First-principles data

According to r2SCAN meta-GGA, Sn2Co2Ti [Pmmn] has an elastic constant (C11) of 240 GPa, an elastic constant (C12) of 90.2 GPa, an elastic constant (C13) of 72.3 GPa, an elastic constant (C22) of 232 GPa, an elastic constant (C23) of 91.5 GPa and an elastic constant (C33) of 240 GPa. According to r²SCAN shifted to the HSE06 gap, X1-yttrium orthosilicate has an onset of direct absorption at 1 per μm of 6.78 eV, a theoretical onset above band gap of 0.26 eV, an onset of direct absorption at 10 per μm of 7.22 eV, a direct absorption at 589 nm of 0.00 per μm and an efficiency of an ideal solar cell 0.5 μm thick by direct absorption of 0.0 %. At the r2SCAN meta-GGA level, the Tc6VGe(10-10) surface [P-6m2] shows a surface energy of 2.11 J/m2. According to HSE06 hybrid DFT, the CoAgK2H6(11-20) surface [P-3m1] (d_slab = 8.4 Å) has a theoretical smallest direct gap of 2.995 eV. At the r²SCAN+rVV10 with HSE06 band edges level, a fluorine-on-selenium substitution in Rb4Th2P6Se18 [P-1] (Wyckoff 2i, x = 0.27, y = 0.03, z = 0.98, growth conditions giving the defect its lowest formation energy) shows a formation energy with Fermi level at valence band top (charge +1) of 0.42 eV and a formation energy with Fermi level at valence band top (charge -1) of 3.05 eV. According to r²SCAN+rVV10, GeS [P21/m] has an elastic constant (C46) of 0.8 GPa. At the r2SCAN meta-GGA level, a defect pair of a calcium-on-hafnium substitution and a lutetium-on-hafnium substitution in m-hafnium oxide (remark: the host may rearrange around Ca_Hf–Lu_Hf(-1); the host may rearrange around Ca_Hf(0)) shows a binding energy (positive if they attract) (Ca_Hf(0) + Lu_Hf(-1) → Ca_Hf–Lu_Hf(-1)) of 0.43 eV. According to r2SCAN meta-GGA, Ba3ZnNb2O9 (barium zinc niobate) [P-3m1] (temperature: 300 K) has a lattice thermal conductivity (a) of 4.0 W/(m K), a lattice thermal conductivity (b) of 4.0 W/(m K) and a lattice thermal conductivity (c) of 3.5 W/(m K). According to r2SCAN meta-GGA, Pt3CoFe4 [I4/mmm] has a net moment of 1.93 μB/atom. According to r²SCAN+U shifted to the HSE06 gap, VSc2O5 [C2] has a refractive index at 589 nm (at 40° from a) of 2.20, a refractive index at 589 nm (at 40° from c) of 2.27 and a refractive index at 589 nm (along b) of 2.31. According to HSE06 with r²SCAN's spin-orbit shift, a MoSTe/SbI3 heterobilayer has a theoretical lower sheet's gap of 2.42 eV and a theoretical upper sheet's gap of 1.49 eV. At the DFT-LDA level, the alpha-sodium alanate(101) surface (d_slab = 13.5 Å) shows a surface ionization energy of 5.73 eV. According to r2SCAN meta-GGA, SnAgYS3 [Pnma] has a mean Bader basin volume (Ag) of 19.3 Å³, a mean Bader basin volume (Y) of 14.5 Å³, a mean Bader basin volume (Sn) of 24.3 Å³ and a mean Bader basin volume (S) of 28.9 Å³. At the r²SCAN + SOC level, electrons in RbCd4As3 [R-3m] (remark: The undoped crystal's own electrons and holes change the coefficient by 10 μV/K or more up to 10¹⁹ per cm³ at 300 K, up to 10¹⁹ at 600 K and up to 10¹⁹ at 900 K, and the second set's often at heavier doping and lower temperature too. Those values hang on the gap, and on giving electrons and holes the same relaxation time. r2SCAN usually makes a gap too narrow) shows a Seebeck coefficient at 600 K (doping 1e+18 per cm³) of -81 μV/K, a Seebeck coefficient at 600 K (doping 1e+19 per cm³) of -92 μV/K and a Seebeck coefficient at 600 K (doping 1e+20 per cm³) of -44 μV/K. At the HSE06 + SOC level, Y2AgP2O [C2/m] shows a undoped conductivity over relaxation time (300 K) of 0.0029 ×10¹⁸ per Ω m s, a undoped conductivity over relaxation time (600 K) of 0.25 ×10¹⁸ per Ω m s and a undoped conductivity over relaxation time (900 K) of 1.4 ×10¹⁸ per Ω m s. At the BEEF-vdW level, Zr4C2PSe [P-6m2] shows a theoretical band gap of 0.00 eV.